Computed values

When ScAlTa2O8 in Cm is calculated with evGW0 from r²SCAN, the E_g^dir (evGW₀) is 7.02 eV.

We ran evGW0 from PBE on LiNbS2 in R3m and found that its E_g^dir (evGW₀) is 1.97 eV.

When SrCa2F6 in P-3m1 is calculated with evGW0 from PBE, the E_g^dir (evGW₀) is 11.84 eV.

When RbAlSiTe4 in P4/nbm is calculated with evGW0 from r²SCAN, the E_g^dir (evGW₀) is 2.62 eV.

When KLiPdAs2 in Cmcm is calculated with evGW0 from r²SCAN, the E_g^dir (evGW₀) is 1.14 eV.

When Li2BaSiS4 in I-42m is calculated with evGW0 from r²SCAN, the E_g^dir (evGW₀) is 4.88 eV.

We ran evGW0 from r²SCAN on CaHfO3 in R3c and found that its E_g^dir (evGW₀) is 7.42 eV.

When KBH4 in P42/nmc is calculated with evGW0 from r²SCAN, the E_g^dir (evGW₀) is 10.21 eV.

When InTiTaO6 in P42nm is calculated with evGW0 from r²SCAN, the E_g^dir (evGW₀) is 4.40 eV.